First-principles data

Q: What does r2SCAN with HSE06 band edges give for V_Si in γ-trisilicon tetranitride (16d: 0.5, 0.5, 0.5)?
A: The trap level Et − Ev (−3/−4) is 2.94 eV and the trap depth Ec − Et (−3/−4) is 1.81 eV.

Q: What does r2SCAN give for MgCu5Ga2 (space group P4/mmm, #123)?
A: The occupation n_3d per Cu atom is 9.8, the DOS-weighted average of E − EF over occupied Cu 3d states is -3.46 eV, the occupation n_4s per Ga atom is 1.4, the DOS-weighted average of E − EF over occupied Ga 4s states is -7.23 eV, the occupation n_4p per Ga atom is 3.1 and the DOS-weighted average of E − EF over occupied Ga 4p states is -3.69 eV.

Q: What does r2SCAN give for Sc5Zr5As6 (space group Amm2, #38)?
A: The shear modulus μ is 67.2 GPa, the elastic modulus (E) is 169 GPa, the Poisson's ratio ν is 0.25, the crystal density is 6.01 g/cm3, the K is 114 GPa and the AU is 0.13.

Q: What does optB88-vdW give for TiGe (space group P4/mmm)?
A: The atomic volume is 16 Å3/atom.

Q: What does r2SCAN give for amorphous Zr0.37La0.34Al0.29O1.69 (remark: a learned potential made the glass)?
A: The DC dielectric constant is 20.603.

Task: estimate the r2SCAN result for a (110) slab of keutschite (AgCu2AsS4) (S termination above 2 Cu and, on the other side, AgAsS2 termination above S).
Answer: surface energy γ̄ (mean of top and bottom surfaces) 0.38 J/m2 and directionally averaged mean tensile surface stress f 0.8 N/m

Q: What does r2SCAN give for RaInIO6 (space group P312, #149)?
A: The occupation n_2p per O atom is 5.0 and the O 2p-band center vs. VBM (occupied states) is -2.01 eV.

Task: estimate the PBEsol on HSE06 bands result for hole transport in rutile germanium oxide.
Answer: m*_DOS (all valleys, 300 K) 1.3 m0, effective density of states (300 K) 3.8 ×10¹⁹ per cm³, modelled thermopower at 300 K for a carrier density of 1 × 10¹⁸ cm⁻³ 480 uV/K, highest model-predicted power factor (PF) at 300 K 6.0 μW/(cm K²), ε∞ 3.90 and total dielectric constant (electronic + ionic) 14.0